First-principles data

cubic Cs₂SrHgCl₆ (Fm-3m, cubic); r²SCAN+rVV10; formation energy per atom -2.08 eV per atom
tetragonal Li₂In₅As₃Te₄ (I-4m2, tetragonal); r²SCAN+rVV10; formation energy per atom -0.57 eV per atom
tetragonal TiCu₃In₄ (P4/mmm, tetragonal); DFT-PBEsol; formation energy per atom 0.04 eV per atom
monoclinic ordered Al₀.₂₅In₀.₇₅As₀.₂₅Sb₀.₇₅ (Cm, monoclinic); rSCAN (remark: doubtful: it includes the strain energy of another functional's geometry); formation energy per atom -0.29 eV per atom
K5SnSb3 (P21/c); r²SCAN+rVV10; formation energy per atom -0.56 eV per atom
layered perovskite Sr₂Nb₂O₇ (Cmc2₁, orthorhombic); HSEsol; formation energy per atom -3.11 eV per atom
tetragonal La₂Ir₄PdAs₃ (P-4m2, tetragonal); DFT (r2SCAN); formation energy per atom -0.78 eV per atom
TeO2 (Pnma); r²SCAN+rVV10; formation energy per atom -1.05 eV per atom [measured: TeO2 (P41212): formation enthalpy = -77.58 kcal/mol (291 K)]